Simulation summary

SCAN predicts that Mg3PI3 (space group Pm, No. 6) has a cell volume (Z = 1) of 239.9 Å³ and a volume per atom of 34.27 Å³.
r2SCAN+D3(BJ) predicts that CdLa2VO6 (space group R-3) has a cell volume (hexagonal axes, 30 atoms) of 390.0 Å³ and a volume per atom of 13.00 Å³.
DFT (PBEsol) predicts that La2YNi (space group P4mm) has a cell volume (4 atoms) of 106.6 Å³ and a volume per atom of 26.64 Å³.
SevenNet-l3i5 (machine-learned potential) gives Ti6O (space group P-31m, No. 162) a cell volume of 107.5 Å³ and a number of formula units Z of 1.
r2SCAN meta-GGA predicts that MgLaAu2Zn2 (space group P-3m1, No. 164) has a cell volume (6 atoms) of 122.9 Å³.
EAM (force field) gives Ta7Co (space group Pm-3, No. 200) a cell volume of 141.6 Å³, a number of atoms in the cell of 8 and a volume per atom of 17.69 Å³.
r2SCAN+U predicts that Mg3Mn5O4(BO3)4 (space group P1) has a cell volume of 277.2 Å³, a number of atoms in the cell of 28 and a volume per atom of 9.900 Å³.
r2SCAN meta-GGA gives Cu6Zn5Si (space group Cmmm) a cell volume (Z = 2) of 296.9 Å³.